First-principles data

At the r2SCAN+rVV10 level, B12Cs12Pb12Se37 (space group P1, No. 1) shows a volume of 31.6 Å³ per atom.